Calculated properties

According to r²SCAN, orthorhombic Ba2 Cu1 Pd2 (Immm, orthorhombic) has an elastic tensor component C$_{11}$ of 85.8 GPa, an elastic tensor component C$_{12}$ of 41.5 GPa, an elastic tensor component C$_{13}$ of 34.7 GPa, an elastic tensor component C$_{22}$ of 63.6 GPa, an elastic tensor component C$_{23}$ of 29.9 GPa and an elastic tensor component C$_{33}$ of 78.9 GPa. At the r²SCAN level, monoclinic Al1 Ga2 Sr2 (C2/m, monoclinic) shows an elastic tensor component C$_{44}$ of 35.5 GPa, an elastic tensor component C$_{55}$ of 29.4 GPa, an elastic tensor component C$_{66}$ of 24.0 GPa, an elastic tensor component C$_{15}$ of -4.7 GPa, an elastic tensor component C$_{25}$ of 1.0 GPa and an elastic tensor component C$_{35}$ of -13.9 GPa. According to r²SCAN, tetragonal Al5 Ca1 Sc4 (P4/mmm, tetragonal) has an elastic tensor component C$_{11}$ of 85.8 GPa, an elastic tensor component C$_{12}$ of 60.8 GPa, an elastic tensor component C$_{13}$ of 60.7 GPa, an elastic tensor component C$_{33}$ of 86.7 GPa, an elastic tensor component C$_{44}$ of 84.6 GPa and an elastic tensor component C$_{66}$ of 88.9 GPa. According to r²SCAN, hexagonal Al3 Nb4 (P6/mmm, hexagonal) has an elastic tensor component C$_{11}$ of 282 GPa, an elastic tensor component C$_{12}$ of 108 GPa, an elastic tensor component C$_{13}$ of 89.8 GPa, an elastic tensor component C$_{33}$ of 352 GPa and an elastic tensor component C$_{44}$ of 88.2 GPa. At the r²SCAN level, orthorhombic Ga3 Rh2 Sr1 (Cmcm, orthorhombic) shows an elastic tensor component C$_{44}$ of 61.8 GPa, an elastic tensor component C$_{55}$ of 38.2 GPa and an elastic tensor component C$_{66}$ of 40.3 GPa. At the r²SCAN level, cubic La1 Mg1 Pd4 (F-43m, cubic) shows an elastic tensor component C$_{11}$ of 158 GPa, an elastic tensor component C$_{12}$ of 98.5 GPa and an elastic tensor component C$_{44}$ of 38.7 GPa. According to r²SCAN+U, triclinic Ba1 Fe1 O8 S2 (P-1, triclinic) has an elastic tensor component C$_{45}$ of 0.0 GPa, an elastic tensor component C$_{46}$ of 3.2 GPa and an elastic tensor component C$_{56}$ of -4.5 GPa. According to r²SCAN, tetragonal Ca1 H1 Mn1 P1 (P4/nmm, tetragonal) has an elastic tensor component C$_{11}$ of 137 GPa, an elastic tensor component C$_{12}$ of 20.4 GPa, an elastic tensor component C$_{13}$ of 31.6 GPa, an elastic tensor component C$_{33}$ of 70.2 GPa, an elastic tensor component C$_{44}$ of 42.0 GPa and an elastic tensor component C$_{66}$ of 45.2 GPa. At the r²SCAN level, orthorhombic Ba2 Mg3 (Fdd2, orthorhombic) shows an elastic tensor component C$_{11}$ of 27.4 GPa, an elastic tensor component C$_{12}$ of 14.4 GPa, an elastic tensor component C$_{13}$ of 10.3 GPa, an elastic tensor component C$_{22}$ of 28.9 GPa, an elastic tensor component C$_{23}$ of 14.3 GPa and an elastic tensor component C$_{33}$ of 29.6 GPa. At the r²SCAN level, Sr-åkermanite (Sr$_2$MgSi$_2$O$_7$) (P-42$_1$m, tetragonal) shows an elastic tensor component C$_{11}$ of 162 GPa, an elastic tensor component C$_{12}$ of 72.3 GPa, an elastic tensor component C$_{13}$ of 58.9 GPa, an elastic tensor component C$_{33}$ of 151 GPa, an elastic tensor component C$_{44}$ of 43.7 GPa and an elastic tensor component C$_{66}$ of 59.2 GPa. According to r²SCAN, scheelite-type BaWO4 (I41/a) has an elastic tensor component C$_{16}$ of -11.3 GPa. At the r²SCAN level, hexagonal Ca1 Cu4 La1 Si2 (P-6m2, hexagonal) shows an elastic tensor component C$_{11}$ of 190 GPa, an elastic tensor component C$_{12}$ of 66.5 GPa, an elastic tensor component C$_{13}$ of 31.9 GPa, an elastic tensor component C$_{33}$ of 108 GPa and an elastic tensor component C$_{44}$ of 23.6 GPa. According to r²SCAN, FePt2Ag (P4/mmm) has an elastic tensor component C$_{11}$ of 293 GPa, an elastic tensor component C$_{12}$ of 102 GPa, an elastic tensor component C$_{13}$ of 154 GPa, an elastic tensor component C$_{33}$ of 230 GPa, an elastic tensor component C$_{44}$ of 76.9 GPa and an elastic tensor component C$_{66}$ of 43.8 GPa. According to r²SCAN, orthorhombic Al9 Pd2 Y3 (Immm, orthorhombic) has an elastic tensor component C$_{11}$ of 182 GPa, an elastic tensor component C$_{12}$ of 74.1 GPa, an elastic tensor component C$_{13}$ of 48.5 GPa, an elastic tensor component C$_{22}$ of 117 GPa, an elastic tensor component C$_{23}$ of 58.8 GPa and an elastic tensor component C$_{33}$ of 187 GPa. At the r²SCAN+rVV10 level, ScBr2Cl (C2/m) shows an elastic tensor component C$_{44}$ of 3.7 GPa, an elastic tensor component C$_{55}$ of 4.7 GPa, an elastic tensor component C$_{66}$ of 12.5 GPa, an elastic tensor component C$_{15}$ of -0.1 GPa, an elastic tensor component C$_{25}$ of -0.4 GPa and an elastic tensor component C$_{35}$ of -0.4 GPa. At the r²SCAN level, trigonal Al5 Mo1 (P321, trigonal) shows an elastic tensor component C$_{11}$ of 247 GPa, an elastic tensor component C$_{12}$ of 61.0 GPa, an elastic tensor component C$_{13}$ of 71.7 GPa, an elastic tensor component C$_{33}$ of 297 GPa, an elastic tensor component C$_{44}$ of 110 GPa and an elastic tensor component C$_{14}$ of -3.9 GPa. At the r²SCAN+rVV10 level, triclinic Ni1 P1 S4 (P-1, triclinic) shows an elastic tensor component C$_{24}$ of 27.5 GPa, an elastic tensor component C$_{25}$ of -11.5 GPa, an elastic tensor component C$_{26}$ of -14.3 GPa, an elastic tensor component C$_{34}$ of 25.7 GPa, an elastic tensor component C$_{35}$ of -10.5 GPa and an elastic tensor component C$_{36}$ of -11.6 GPa. At the r²SCAN level, tetragonal Au1 Pd9 Sc2 (P4/mmm, tetragonal) shows an elastic tensor component C$_{11}$ of 200 GPa, an elastic tensor component C$_{12}$ of 151 GPa, an elastic tensor component C$_{13}$ of 141 GPa, an elastic tensor component C$_{33}$ of 207 GPa, an elastic tensor component C$_{44}$ of 75.9 GPa and an elastic tensor component C$_{66}$ of 88.2 GPa. At the r²SCAN+rVV10 level, triclinic C$_{10}$H$_{20}$Cl$_2$CuN$_4$O$_{10}$ (P-1, triclinic) shows an elastic tensor component C$_{24}$ of -9.4 GPa, an elastic tensor component C$_{25}$ of -3.4 GPa, an elastic tensor component C$_{26}$ of 3.6 GPa, an elastic tensor component C$_{34}$ of -8.4 GPa, an elastic tensor component C$_{35}$ of 6.2 GPa and an elastic tensor component C$_{36}$ of -2.3 GPa. At the r²SCAN level, tetragonal Ag1 In3 Mg4 (P4/mmm, tetragonal) shows an elastic tensor component C$_{11}$ of 63.8 GPa, an elastic tensor component C$_{12}$ of 35.0 GPa, an elastic tensor component C$_{13}$ of 50.9 GPa, an elastic tensor component C$_{33}$ of 52.3 GPa, an elastic tensor component C$_{44}$ of 17.3 GPa and an elastic tensor component C$_{66}$ of 26.5 GPa. At the r²SCAN level, cubic perovskite CsYbF$_3$ (Pm-3m, cubic) shows an elastic tensor component C$_{11}$ of 116 GPa, an elastic tensor component C$_{12}$ of 23.7 GPa and an elastic tensor component C$_{44}$ of 19.2 GPa. According to r²SCAN, orthorhombic Ga2 Sn1 Ti3 (Cmmm, orthorhombic) has an elastic tensor component C$_{11}$ of 159 GPa, an elastic tensor component C$_{12}$ of 91.2 GPa, an elastic tensor component C$_{13}$ of 75.8 GPa, an elastic tensor component C$_{22}$ of 170 GPa, an elastic tensor component C$_{23}$ of 75.5 GPa and an elastic tensor component C$_{33}$ of 189 GPa. At the r²SCAN level, orthorhombic Au1 Cu4 Ga1 (Pmmn, orthorhombic) shows an elastic tensor component C$_{44}$ of 23.3 GPa, an elastic tensor component C$_{55}$ of 71.4 GPa and an elastic tensor component C$_{66}$ of 68.2 GPa. According to r²SCAN+rVV10, tetragonal Se1 Te1 (I4/mmm, tetragonal) has an elastic tensor component C$_{11}$ of 115 GPa, an elastic tensor component C$_{12}$ of 102 GPa, an elastic tensor component C$_{13}$ of 14.7 GPa, an elastic tensor component C$_{33}$ of 100 GPa, an elastic tensor component C$_{44}$ of 8.5 GPa and an elastic tensor component C$_{66}$ of 48.5 GPa. According to r²SCAN+U, BaZnMn2F8 (P2/m) has an elastic tensor component C$_{44}$ of 13.0 GPa, an elastic tensor component C$_{55}$ of 50.5 GPa, an elastic tensor component C$_{66}$ of 16.2 GPa, an elastic tensor component C$_{15}$ of 7.8 GPa, an elastic tensor component C$_{25}$ of 15.5 GPa and an elastic tensor component C$_{35}$ of 13.4 GPa. According to r²SCAN+rVV10, monoclinic As1 La4 Se1 Te2 (P2/m, monoclinic) has an elastic tensor component C$_{44}$ of 54.6 GPa, an elastic tensor component C$_{55}$ of 54.4 GPa, an elastic tensor component C$_{66}$ of 37.8 GPa, an elastic tensor component C$_{15}$ of -25.1 GPa, an elastic tensor component C$_{25}$ of 24.8 GPa and an elastic tensor component C$_{35}$ of -0.3 GPa. According to r²SCAN, monoclinic Bi1 Mg8 Sn2 (C2/m, monoclinic) has an elastic tensor component C$_{46}$ of -0.7 GPa. At the r²SCAN+U level, tetragonal Mn1 Ni1 O6 Te1 (P4$_2$nm, tetragonal) shows an elastic tensor component C$_{11}$ of 269 GPa, an elastic tensor component C$_{12}$ of 182 GPa, an elastic tensor component C$_{13}$ of 138 GPa, an elastic tensor component C$_{33}$ of 424 GPa, an elastic tensor component C$_{44}$ of 115 GPa and an elastic tensor component C$_{66}$ of 198 GPa. According to r²SCAN, monoclinic Hf1 Mo2 Nb6 (C2/m, monoclinic) has an elastic tensor component C$_{11}$ of 265 GPa, an elastic tensor component C$_{12}$ of 124 GPa, an elastic tensor component C$_{13}$ of 143 GPa, an elastic tensor component C$_{22}$ of 286 GPa, an elastic tensor component C$_{23}$ of 143 GPa and an elastic tensor component C$_{33}$ of 246 GPa. According to r²SCAN, orthorhombic Ge2 La5 Rh1 (Pbam, orthorhombic) has an elastic tensor component C$_{44}$ of 33.1 GPa, an elastic tensor component C$_{55}$ of 27.2 GPa and an elastic tensor component C$_{66}$ of 16.9 GPa. According to r²SCAN, monoclinic Ag6 Al5 (Cm, monoclinic) has an elastic tensor component C$_{46}$ of -4.5 GPa. According to r²SCAN, orthorhombic Ga2 Si2 Zr5 (Cmce, orthorhombic) (remark: elastically unstable) has an elastic tensor component C$_{44}$ of 63.2 GPa, an elastic tensor component C$_{55}$ of 57.6 GPa and an elastic tensor component C$_{66}$ of -65.5 GPa.